Within r2SCAN+rVV10, AgLiSO$_{4}$ [I-4, no. 82] is found to have a ΔE$_{f}$ of -1.52 eV per atom. Zr$_{2}$HfCN$_{2}$ [P-3m1, no. 164] (on the lattice of HfNb2CN2) was studied in PBEsol, where its ρ(300 K) equals 9.6 μΩ-cm. YMn3O5 [P21/m] was studied in r²SCAN, where its net magnetization equals 0.00 Bohr magnetons per atom. Pt$_{2}$LaSrSi$_{2}$ [P-6m2, no. 187] was studied in r²SCAN, where its mean atomic volume equals 22.8 Å³ per atom. Within Boltzmann equation in r2SCAN, imiterite HgAg$_{2}$S$_{2}$ (temperature: 300) is found to have a mean phonon thermal conductivity at room temperature calculated with the r2SCAN functional of 0.50 W/mK, a smallest principal value of the lattice thermal conductivity tensor at room temperature from the Boltzmann transport equation with r²SCAN of 0.45 W/mK, a ratio of maximum to minimum directional lattice thermal conductivity at room temperature from the Boltzmann transport equation with the r2SCAN functional of 1.18, a mean relative phonon linewidth at room temperature (BTE, r2SCAN) of 7.7 % and an off-diagonal share of the lattice thermal conductivity at room temperature from r2SCAN Boltzmann transport of 29 %. KScTe2 [R-3m] was studied in HSE06, where its mean atomic volume equals 32.5 Å³ per atom. Within r2SCAN+U, TlMnPO₄ [Pna2₁, #33] is found to have a density of 5.41 g cm⁻³ and an E$_{hull}$ (compound itself excluded from the hull) of -5 meV/atom. BeLiAs [P4/nmm, no. 129] was studied in G0W0 from r2SCAN, where its smallest direct energy gap from single-shot GW with r²SCAN orbitals and eigenvalues equals 2.36 eV and its energy difference between the lowest direct and fundamental quasiparticle gaps (G₀W₀, r²SCAN starting point) equals 0.29 eV.